Calculated properties

According to r²SCAN+rVV10, triclinic AuPaCl6 (gold protactinium chloride) (P-1, No. 2) has an enthalpy of formation of -1.67 eV/atom.